Simulation summary

Pb₄Se₄Sn₃Te₄Zn (#12) was studied in DFT (PBEsol), where its volume of the unit cell equals 928.8 Å³ and its number of formula units Z equals 2.

Within DFT (r2SCAN), GaNi₆Ti (#123) is found to have a conventional cell volume (8 atoms) of 89.60 Å³.

Within r2SCAN+rVV10, CuMg₂Se₆ (#14) is found to have a unit-cell volume of 389.9 Å³ and a number of formula units Z of 2.

Within DFT (PBEsol), AgAlCd₂Te₄ (#121) is found to have a cell volume of 512.6 Å³, a number of atoms in the cell of 16 and a volume per atom of 32.04 Å³.